Calculated properties

r²SCAN+U predicts that MgFeP₂O₇ in P-1 has a Pugh's ratio B/G of 1.48, a compressional wave velocity of 6.05 km s⁻¹, a vt of 3.61 km s⁻¹, an average acoustic velocity of 3.99 km s⁻¹, a θD of 526 K and a minimal lattice thermal conductivity (k_min) of 1.4 W/mK.

r²SCAN+rVV10 predicts that Ge5Te6 in C2/m has a Pugh's ratio B/G of 2.39, a compressional wave velocity of 3.28 km s⁻¹, a vt of 1.70 km s⁻¹, an average acoustic velocity of 1.90 km s⁻¹, a θD of 189 K and a minimal lattice thermal conductivity (k_min) of 0.41 W/mK.

r²SCAN predicts that La₃Ga₂Si₄ in C2/m (remark: metallic, and in good metals electrons carry most of the heat) has a Pugh's ratio B/G of 1.71, a compressional wave velocity of 4.99 km s⁻¹, a vt of 2.86 km s⁻¹, an average acoustic velocity of 3.18 km s⁻¹, a θD of 336 K and a minimal lattice thermal conductivity (k_min) of 0.75 W/mK.

r²SCAN gives CdGa₄P₄S in R3m a Pugh's ratio B/G of 1.76, a compressional wave velocity of 5.77 km s⁻¹, a vt of 3.28 km s⁻¹, an average acoustic velocity of 3.65 km s⁻¹, a θD of 393 K and a minimal lattice thermal conductivity (k_min) of 0.90 W/mK.

r²SCAN predicts that SrPt₂S₄ in P2₁/m has a Pugh's ratio B/G of 2.84, a compressional wave velocity of 3.55 km s⁻¹, a vt of 1.74 km s⁻¹, an average acoustic velocity of 1.95 km s⁻¹, a θD of 209 K and a minimal lattice thermal conductivity (k_min) of 0.50 W/mK.

r²SCAN gives Sr₂Pd₃PtSi₄ in P-4m2 (remark: metallic, and in good metals electrons carry most of the heat) a Pugh's ratio B/G of 2.37, a compressional wave velocity of 4.72 km s⁻¹, a vt of 2.45 km s⁻¹, an average acoustic velocity of 2.74 km s⁻¹, a θD of 309 K and a minimal lattice thermal conductivity (k_min) of 0.77 W/mK.

r²SCAN+U gives SrMn₂V₂O₈ in I4₁cd a Pugh's ratio B/G of 2.12, a compressional wave velocity of 5.61 km s⁻¹, a vt of 3.02 km s⁻¹, an average acoustic velocity of 3.37 km s⁻¹, a θD of 428 K and a minimal lattice thermal conductivity (k_min) of 1.2 W/mK.

r²SCAN+U gives BaMn₃O₆ in C2/m (remark: metallic, and in good metals electrons carry most of the heat) a Pugh's ratio B/G of 1.95, a compressional wave velocity of 6.32 km s⁻¹, a vt of 3.49 km s⁻¹, an average acoustic velocity of 3.89 km s⁻¹, a θD of 509 K and a minimal lattice thermal conductivity (k_min) of 1.4 W/mK.

r²SCAN+U predicts that CaMo₂O₄ in Pmmn has a Pugh's ratio B/G of 2.56, a compressional wave velocity of 5.65 km s⁻¹, a vt of 2.86 km s⁻¹, an average acoustic velocity of 3.21 km s⁻¹, a θD of 402 K and a minimal lattice thermal conductivity (k_min) of 1.1 W/mK.

r²SCAN+rVV10 gives AgBiSnS₄ in Imma a Pugh's ratio B/G of 3.63, a compressional wave velocity of 3.97 km s⁻¹, a vt of 1.78 km s⁻¹, an average acoustic velocity of 2.01 km s⁻¹, a θD of 207 K and a minimal lattice thermal conductivity (k_min) of 0.50 W/mK.

r²SCAN gives Ca₄RhCu in C2/c (remark: metallic, and in good metals electrons carry most of the heat) a Pugh's ratio B/G of 2.29, a compressional wave velocity of 3.94 km s⁻¹, a vt of 2.07 km s⁻¹, an average acoustic velocity of 2.31 km s⁻¹, a θD of 227 K and a minimal lattice thermal conductivity (k_min) of 0.49 W/mK.

r²SCAN+U predicts that Mg₂Mo₃O₈ in P6₃mc has a Pugh's ratio B/G of 2.11, a compressional wave velocity of 7.34 km s⁻¹, a vt of 3.95 km s⁻¹, an average acoustic velocity of 4.41 km s⁻¹, a θD of 591 K and a minimal lattice thermal conductivity (k_min) of 1.7 W/mK.

r²SCAN+U gives Ag2NiFeF7 in Imma a Pugh's ratio B/G of 2.88, a compressional wave velocity of 4.84 km s⁻¹, a vt of 2.36 km s⁻¹, an average acoustic velocity of 2.65 km s⁻¹, a θD of 334 K and a minimal lattice thermal conductivity (k_min) of 0.95 W/mK.

r²SCAN predicts that Ca₅InSi₂ in I4/mcm (remark: metallic, and in good metals electrons carry most of the heat) has a Pugh's ratio B/G of 1.46, a compressional wave velocity of 5.24 km s⁻¹, a vt of 3.14 km s⁻¹, an average acoustic velocity of 3.47 km s⁻¹, a θD of 337 K and a minimal lattice thermal conductivity (k_min) of 0.68 W/mK.

r²SCAN+U gives Ba2CrNbO6 in Fm-3m a Pugh's ratio B/G of 1.55, a compressional wave velocity of 6.96 km s⁻¹, a vt of 4.10 km s⁻¹, an average acoustic velocity of 4.54 km s⁻¹, a θD of 574 K and a minimal lattice thermal conductivity (k_min) of 1.5 W/mK.

r²SCAN+rVV10 predicts that Ag₃VS₄ in P-43m has a Pugh's ratio B/G of 3.00, a compressional wave velocity of 3.12 km s⁻¹, a vt of 1.50 km s⁻¹, an average acoustic velocity of 1.68 km s⁻¹, a θD of 169 K and a minimal lattice thermal conductivity (k_min) of 0.39 W/mK.